DFT results

DFT (r2SCAN) predicts that Y7InV8O32 [I-4] has a conventional cell volume of 1122 Å³ and a number of formula units Z of 2.
DFT-PBEsol predicts that La3Mg7Ir4 [C2/m] has a conventional cell volume of 590.5 Å³ and a number of formula units Z of 2.
SevenNet-0 (machine-learned potential) predicts that HfSn3S8 [P-4m2] has a conventional cell volume of 279.2 Å³ and a number of formula units Z of 1.
DFT (r2SCAN) gives AlGaY [#62] a conventional cell volume of 245.6 Å³ and a number of atoms in the cell of 12.